Calculated properties

We ran PBEsol on CSi5N8 (I-4) and found that its unit cell volume (28 atoms) is 250.1 Å³.
We ran HSE06 on alpha-Ti and found that its unit cell volume is 34.37 Å³ and its number of atoms in the cell is 2.
When PbTi2SnO6 (Amm2) is calculated with r2SCAN+U, the unit cell volume is 269.2 Å³, the number of formula units Z is 2 and the volume per atom is 13.46 Å³.
When C4F4S3 (P-1) is calculated with rVV10, the unit cell volume is 344.3 Å³ and the number of atoms in the cell is 22.
When L12 NbRu3 (Pm-3m) is calculated with PET-OMat-S (machine-learned potential), the unit cell volume (Z = 1) is 59.35 Å³.
We ran PBEsol+D3(BJ) on CsKS2 (Imm2) and found that its unit cell volume is 274.9 Å³, its number of atoms in the cell is 8 and its volume per atom is 34.36 Å³.
We ran r2SCAN+rVV10 on MnP2S6 (C2) and found that its unit cell volume (Z = 2) is 376.6 Å³.
When Ru2Co2NiAl5 (R-3m) is calculated with r²SCAN, the unit cell volume (hexagonal axes, Z = 3) is 364.8 Å³ and the volume per atom is 12.16 Å³.
When La2TiVO6 (Fm-3m) is calculated with PET-OMat-S (machine-learned potential), the unit cell volume is 499.7 Å³ and the number of formula units Z is 4.
When Rb4K2In2O5 (C2/m) is calculated with r²SCAN, the unit cell volume (Z = 2) is 570.2 Å³ and the volume per atom is 21.93 Å³.
We ran GFN1-xTB (tight binding) on SnGe4Si7 (Cm) and found that its unit cell volume is 564.3 Å³ and its number of atoms in the cell is 24.
We ran PBEsol on Au2ZnSnSe4 (I-42m) and found that its unit cell volume (Z = 2) is 408.6 Å³ and its volume per atom is 25.54 Å³.
We ran PBE on InAl3P2As2 (Pmm2) and found that its unit cell volume is 187.9 Å³, its number of atoms in the cell is 8 and its volume per atom is 23.48 Å³.
We ran r²SCAN on G-phase Nb6Co16Ge7 and found that its unit cell volume is 1467 Å³ and its number of atoms in the cell is 116.
When Hg2Mo2O7 (P-1) is calculated with r2SCANh, the unit cell volume (22 atoms) is 332.9 Å³.
We ran PBEsol on anti-CdCl2-type Cs2O and found that its unit cell volume (hexagonal axes, Z = 3) is 304.2 Å³ and its volume per atom is 33.80 Å³.
When CaScPt2Zn (I-4m2) is calculated with PBEsol, the unit cell volume (Z = 2) is 196.9 Å³.
We ran SevenNet-l3i5 (machine-learned potential) on HfGeSi2O8 (I-4m2) and found that its unit cell volume is 249.4 Å³ and its number of formula units Z is 2.
We ran LDA on Mg2CuSn (P4/mmm) and found that its unit cell volume is 73.32 Å³ and its number of formula units Z is 1.
When BiSb(BO3)2 (Pc) is calculated with r²SCAN, the unit cell volume (20 atoms) is 267.4 Å³.
We ran PBEsol on ScPtRhZn (I-4m2) and found that its unit cell volume is 119.2 Å³ and its number of formula units Z is 2.
We ran PET-MAD-S 1.6 (machine-learned potential) on TiO2 (P6222) and found that its unit cell volume is 177.7 Å³ and its number of formula units Z is 3.
When HfZrC2 (R-3m) is calculated with PBEsol, the unit cell volume (hexagonal axes) is 149.7 Å³ and the number of formula units Z is 3.
When ZrNb6Zn (P4mm) is calculated with r²SCAN, the unit cell volume is 144.9 Å³ and the number of atoms in the cell is 8.
We ran MACE-MPA-0 (machine-learned potential) on RhSbO4 (I41md) and found that its unit cell volume is 282.9 Å³ and its number of formula units Z is 4.
When Tm6TeO12 (R-3) is calculated with r²SCAN, the unit cell volume (hexagonal axes, 57 atoms) is 733.6 Å³.
When InGa2BSb4 (P-4m2) is calculated with PBEsol, the unit cell volume (8 atoms) is 216.1 Å³.
When YIrAl (P-62m) is calculated with vdW-DF-C09, the unit cell volume is 169.6 Å³ and the number of atoms in the cell is 9.
We ran r²SCAN on Rb2KNb3O9 (P3m1) and found that its unit cell volume (15 atoms) is 202.0 Å³.
We ran r²SCAN on Lu16TaV15O64 (I-4m2) and found that its unit cell volume is 2463 Å³ and its number of formula units Z is 2.
When hexagonal close-packed Tm is calculated with BEEF-vdW, the unit cell volume is 60.42 Å³, the number of atoms in the cell is 2 and the volume per atom is 30.21 Å³.
When Ba2PtGaO6 (R-3m) is calculated with r²SCAN, the unit cell volume (hexagonal axes) is 817.2 Å³ and the number of formula units Z is 6.